DFT results

Calculations on monoclinic ordered Na0.5Li0.5Ge [C2, #5] with DFT-PBE yield a cell volume of 505.1 Å³ and a number of atoms in the cell of 24.

Calculations on cubic GaAlTi6C2 [Fm-3m, #225] with DFT (LDA) yield a cell volume of 549.6 Å³ and a number of atoms in the cell of 40.

Calculations on triclinic C46H44N6Se2 [P-1, #2] with rVV10 yield a cell volume of 948.8 Å³ and a number of atoms in the cell of 98.

With BEEF-vdW, we obtain for trigonal Ga4In2PSb5 [P3m1, #156] a cell volume (12 atoms) of 375.0 Å³.

With DFT (LDA), we obtain for TaMo2Se2Te4 [P3m1] a cell volume (Z = 1) of 210.7 Å³ and a volume per atom of 23.42 Å³.

Calculations on GaSn2Bi [Fm-3m] with r2SCAN+rVV10 yield a cell volume (16 atoms) of 419.7 Å³.

Calculations on orthorhombic NiGe [Pnma, #62] with DFT-PBE yield a cell volume (8 atoms) of 109.9 Å³.

With DFT-PBEsol, we obtain for Os3Al [Fm-3m] a cell volume (Z = 4) of 223.3 Å³.